Computed values

compound	symmetry	system	functional	lowest ω_opt(Γ) (< 0 if imaginary) [cm⁻¹]
Ba1 O8 Ta2 Ti1	P-3m1, No. 164	in the BaTiV₂O₈ lattice	DFT-r2SCAN	-133.1
In1 Zr3	P6₃/mmc, No. 194	-	HSE03	99.42